SrAuInGa₂ in #44 / DFT-r2SCAN / strontium 4d density of states at the Fermi energy per eV per strontium atom 0.31 / gold 5d density of states at the Fermi energy per eV per gold atom 0.078 / indium 5s density of states at the Fermi energy per eV per indium atom 0.071 / indium 5p density of states at the Fermi energy per eV per indium atom 0.29 / gallium 4s density of states at the Fermi energy per eV per gallium atom 0.056 / gallium 4p density of states at the Fermi energy per eV per gallium atom 0.32
Zr₂WRe₃(0001) surface in #166 / DFT-r2SCAN / vacuum work function 3.03 eV
Sc₃GaO₆ in #146 / G0W0+BSE / exciton binding energy (lowest direct state) 0.705 eV / E_opt (first bright exciton) 6.018 eV / optical absorption threshold at 10 per micron 5.948 eV / reflectivity at 589 nm 12.69 % / index of refraction n for 589 nm light 2.107
Pt₂ZrIn in #194 / DFT-r2SCAN / ρ 13.21 g/cm3 / formation energy with respect to competing phases 11 meV atom⁻¹ / cohesive energy of the solid 5.81 eV/atom / total density of states (TDOS) at EF 0.52 per eV per atom
Ba2ZnBi2 in Cmc21 / r2SCAN+rVV10 / formation energy per atom -0.88 eV/atom
K₃CuZn₂F₉ in #12 / DFT-HSE06 / maximum absolute site-projected moment within Cu spheres 0.83 μ_B
post-perovskite NaCoF₃ / r2SCAN+U / maximum phonon wavenumber 521 1/cm / highest long-wavelength LO phonon frequency ωLO 521 1/cm / average phonon frequency 248 1/cm / Debye temperature from the mean lattice vibrational frequency 476 K / maximum phonon gap width Δω_max 0 1/cm / phonon zero-point energy EZP 46.2 meV atom⁻¹
NiCo5 in P2/m, on the lattice of NiCu5 / EAM (force field) / lowest zone-center optical phonon frequency (negative if imaginary) 103.8 1/cm
Y4Hf3O12 in P-1, Al on Hf's site, site 2i at 0.49 0.99 0.75 / r2SCAN with HSE06 band edges (remark: further charges may be stable) / emission FWHM at room temperature for electron capture in charge state 0 0.78 eV
Ba₂SrO₃(001) surface in #71, outermost layer half a plane of SrO, subsurface O, from the bulk band edges / DFT-HSE06 / E_vac − E_CBM 0.56 eV
Sc₂Mn₃Al in #5 / DFT-r2SCAN / 11 component of the elastic stiffness tensor in Voigt notation 150 GPa / 12 component of the elastic stiffness tensor in Voigt notation 34.3 GPa / 13 component of the elastic stiffness tensor in Voigt notation 35.6 GPa / 22 component of the elastic stiffness tensor in Voigt notation 133 GPa / 23 component of the elastic stiffness tensor in Voigt notation 27.5 GPa / 33 component of the elastic stiffness tensor in Voigt notation 164 GPa
LaPdSiN in P4/nmm / DFT-r2SCAN / spectral position of the reflectivity minimum 470 nm / reflectivity at the bottom of the spectral dip 25 %